r2SCAN gives Ba₃Pt₄Al₄ [Cmcm, No. 63] a phonon contribution to the entropy (T = 50 K) of 91 J/(mol K), a phonon contribution to the entropy (T = 100 K) of 201 J/(mol K), a phonon contribution to the entropy (T = 200 K) of 353 J/(mol K), a phonon contribution to the entropy (T = 298 K) of 454 J/(mol K), a phonon contribution to the entropy (T = 600 K) of 640 J/(mol K) and a phonon contribution to the entropy (T = 1000 K) of 779 J/(mol K).